Simulation summary

ordered Ge0.5Si2.5C (P3m1)
functional: LDA
lowest optical phonon at the zone centre (negative if imaginary): 77.57 cm⁻¹

NbPt6Zn (P4/mmm)
functional: r2SCAN
quadrupole coupling size (Zn): 2.84 MHz
highest NQR line (Zn): 0.853 MHz